Simulation summary

compound, space group, case, functional, remark, result, observed
Ga2AlSb3, I-4m2, -, r²SCAN + spin-orbit coupling, "The undoped crystal's own electrons and holes change the coefficient by 10 μV/K or more up to 10¹⁹ per cm³ at 900 K, and the second set's often at heavier doping and lower temperature too. Those values hang on the gap, and on giving electrons and holes the same relaxation time. r2SCAN usually makes a gap too narrow. HSE06 gives these bands a gap of 0.96 eV", undoped electrical conductivity over relaxation time along the a axis at 600 K 0.0086 ×10¹⁸ per Ω m s; undoped electrical conductivity over relaxation time along the a axis at 900 K 0.16 ×10¹⁸ per Ω m s; c-axis electrical conductivity per relaxation time σ/τ of the undoped material at 600 K 0.0070 ×10¹⁸ per Ω m s; c-axis electrical conductivity per relaxation time σ/τ of the undoped material at 900 K 0.13 ×10¹⁸ per Ω m s, -
GeBi2S2Te2, R3m, -, rVV10, -, E_f -0.31 eV per atom, -
silicon ditelluride (SiTe2), P21/c, -, r²SCAN+rVV10, -, volume per atom 33.7 Å^3/atom, -
AgTaBr6, C2/m, -, r²SCAN+rVV10, -, electron effective mass along a direction 4° from [101] 0.62 m₀; electron effective mass along a direction 6° from [10−1] 1.4 m₀; electron effective mass along b 3.7 m₀, -
Li2CeAcSe4, P2/m, -, r²SCAN+rVV10, -, electron effective mass along b 2.5 m₀; electron effective mass at 10° from the a axis 2.7 m₀; me* at 10° from the ab-plane normal 5.6 m₀, -
YNiIrSi2, I-4m2, -, DFT-r2SCAN, -, electric field gradient (EFG) Vzz at yttrium nuclei -1.91 ×10²¹ V/m²; EFG asymmetry (Y) 0.00; electric field gradient (EFG) Vzz at nickel nuclei -2.31 ×10²¹ V/m²; EFG asymmetry (Ni) 0.00; absolute value of the nuclear quadrupole coupling constant of nickel 9.05 MHz; frequency of the uppermost Ni NQR line 4.52 MHz, -
V4O7F5, P1, -, r²SCAN+U, -, largest spin magnetic moment in an atom-centered sphere 0.65 μ_B, -
KLiPa2Se5, I4/mcm, -, r²SCAN+rVV10, -, magnitude of the Pa spin magnetic moment with spin-orbit coupling 0.76 μ_B; net spin magnetisation including spin-orbit coupling 1.85 μB per formula unit, -
MoPt2, Immm, -, PBEsol + spin-orbit coupling, -, total e–ph coupling constant 0.44; partial λ of the lowest three phonon branches relative to λ_tot 42 %; superconducting transition temperature 0.59 K; superconducting critical temperature Tc (anisotropic calculation) 1.8 K; Tc (McMillan) 0.66 K; Tc (Allen-Dynes) 0.67 K, -
La4Rh2Au5, P2/m, -, DFT-r2SCAN, -, "bare conduction-electron plasma energy Ep 2.81 eV; minimum principal-axis bare plasma energy ħω_p,min 2.24 eV; lowest plasmon energy ħω_pl 11.61 eV; solar energy absorption of an opaque layer 45 %; T_vis of a 10 nm film 29 %; width of the photon-energy range with hyperbolic dispersion 0.00 eV", -
TiV2SiC4, P3m1, -, DFT-PBEsol, doubtful; without LO-TO splitting, highest Γ-point phonon frequency 720 cm⁻¹, -
alpha-quartz SiO2, P3221, +2.4% shear strain between [11-20] and [0001], DFT-HSE06, -, calculated Eg 7.64 eV, "unstrained SiO2 (quartz, P3121): band gap = 9.0 eV (approximate)"